compound; symmetry; system; method; remark; result; observed
KAgHg2Cl6; C2/c; -; r2SCAN+rVV10; -; "computed minimum vertical gap between the valence and conduction bands 2.11 eV; computed band gap including spin-orbit coupling 2.06 eV"; -
P63/mmc Zr(10-11) on P21212 As2SO6(001); -; -; r2SCAN+rVV10; -; "minimum distance across the interface d_min 1.96 Å; potential step due to the interface dipole 0.283 eV"; -
TiMo; Imma; -; DFT-r2SCAN; -; "average Ti Bader charge 1.05 e; average Mo Bader charge -1.05 e"; -
Al2In3Ga3N8; P3m1; -; DFT-HSE06; -; average volume per atom 12.6 A^3/atom; -
Pb2TmSbO6; C2/m; -; DFT-r2SCAN; -; elastic constant C46 -23.6 GPa; -
BaCoOsO6; P312; at T = 300 K; r2SCAN+U; -; "cubic anharmonic force as a percentage of the harmonic force at classical thermal displacements 15; percentage contribution of four-phonon processes to the scattering of heat-carrying phonons 8; percentage of lattice thermal conductivity from wave-like tunnelling 3"; -
AgVTeO6; P-31c; holes; r2SCAN with spin–orbit coupling; The undoped crystal's own electrons and holes change the coefficient by 10 μV/K or more up to 10¹⁹ per cm³ at 300 K, up to 10²⁰ at 600 K and up to 10²¹ at 900 K, and the second set's often at heavier doping and lower temperature too. Those values, of which some even have their sign reversed, hang on the gap, and on giving electrons and holes the same relaxation time. r2SCAN usually makes a gap too narrow. HSE06 gives these bands a gap of 1.08 eV; "Seebeck coefficient at 300 K and a carrier concentration of 1e+18 cm⁻³ -23 μV K⁻¹; Seebeck coefficient at 300 K and a carrier concentration of 1e+19 cm⁻³ 253 μV K⁻¹; Seebeck coefficient at 300 K and a carrier concentration of 1e+20 cm⁻³ 244 μV K⁻¹; Seebeck coefficient at 300 K and a carrier concentration of 1e+21 cm⁻³ 92 μV K⁻¹"; -
MgMnCo2; P4/mmm; -; DFT-HSE06; doubtful: it relaxed to a cell whose proportions differ from the given one's by over 8%; "elastic constant C13 42.06 GPa; elastic constant C33 116.9 GPa; elastic constant C44 62.51 GPa; largest local magnetic moment (spin contribution) 4.126 μB; Voigt-Reuss-Hill Poisson ratio ν_VRH 0.208; aggregate compressional wave velocity V_P 4.968 km s⁻¹"; -
rock-salt KCl; Fm-3m; -; r2SCAN and r2SCAN+rVV10; -; ω_LO,max 218 1/cm; zone-centre LO phonon 212 cm⁻¹ (derived from TO frequency and measured dielectric constants, Lyddane-Sachs-Teller relation)
Ca5MnO6; C2/m; -; r2SCAN+U; -; "main component V_zz of the EFG tensor at Mn -0.85 ×10²¹ V/m²; electric field gradient asymmetry η at the manganese nucleus 0.22; unsigned quadrupole coupling constant (QCC) of Mn 6.75 MHz; highest ν_NQR(Mn) 2.01 MHz"; -
La3Bi5O8I4Cl4; P4mm; lead at the bismuth position; r2SCAN+rVV10, against HSE06's band edges; -; "deepest defect energy level (above the VBM or below the CBM, whichever is closer) 0.03 eV; dopant acceptor ionisation energy from the valence-band edge 0.03 eV"; -
KAl(SO4)2; C2/m; -; DFT-r2SCAN; -; "electron density-of-states effective mass 0.55 m0; effective density of states for electrons at T = 300 K 1e+19 cm⁻³; energy offset of the second conduction band from the first 1.43 eV; effective mass (holes) 3.0 m0; m_dh* 5.6 m0; effective density of states in the valence band at 300 K 3.4e+20 cm⁻³"; -
Ca6CoPd8Si3; C2/m; double counting: fixed, bands: pbesol, kelvin: 600; PBEsol+DMFT at 600 K with a fixed double counting; -; spectral weight on magnetic ions normalised to the total at the poorer edge of the DMFT energy gap, assigned 0 if there is no gap or a broad band sets it 0.00 %; -
Rb2PbRh3F12; R-3m; -; DFT-HSE06; -; computed energy gap for one spin direction 3.55 eV; -
CaGaSiN3; Pmc2_1; -; DFT-r2SCAN; -; net spin moment 0.00 μB/atom; -
Tm26S33; Cm; -; r2SCAN, from the Fermi surface; -; directionally averaged Drude plasma energy 2.44 eV; -
C20H20CoN6O10; P-1; -; r2SCAN+rVV10; -; Weiss temperature θ_W -1.7 K; -
C; Fd-3m; Be on C's site next to Ge on C's site; DFT-HSE06; at or just beyond a band edge in HSE06; "charge-state transition level (1+/0) referenced to the VBM -0.04 eV; donor ionization energy (1+/0) 5.34 eV"; -
Mg2Zn3SeS4; I-4m2; vacant selenium site, Δμ at the growth limit of lowest defect ΔH_f; r2SCAN with HSE06 band edges; further charges may be stable; "E_f(q = +2, E_F = E_VBM) -1.02 eV; E_f(q = +1, E_F = E_VBM) 0.74 eV; E_f(q = 0, E_F = E_VBM) 2.45 eV; E_f(q = -1, E_F = E_VBM) 5.81 eV; E_f(q = -2, E_F = E_VBM) 10.30 eV"; -
Ca3LaAu4; Im-3m; -; DFT-r2SCAN; -; "bare intraband plasma frequency ħω_p 5.45 eV; lowest-energy plasmon 2.54 eV; optical transparency window width ΔE above the plasmon 0.00 eV; plasmonic figure of merit −ε′/ε″ at 633 nm 0.99; solar-weighted absorptance of an optically thick sample 33 %; visible light transmittance of a 10 nm film 60 %"; -
CaAgBiS3; P2_1/m; -; DFT-r2SCAN; -; average LO phonon energy 29 meV; -
Y2AlSnC; P4/mmm; -; DFT-r2SCAN; -; "closest Al–C contact distance 2.02 Å; closest Y–C contact distance 2.51 Å; closest Y–Sn contact distance 3.22 Å"; -
BaAg7Al5; Imm2; -; DFT-r2SCAN; -; "orbital-resolved DOS at E_F for Ba 5d (eV⁻¹ per Ba atom) 0.60; orbital-resolved DOS at E_F for Ag 4d (eV⁻¹ per Ag atom) 0.043; orbital-resolved DOS at E_F for Al 3p (eV⁻¹ per Al atom) 0.27"; -
Cs2NaZnF6; Fm-3m; at 8 GPa; DFT-PBEsol; -; average volume per atom 14.3 A^3/atom; -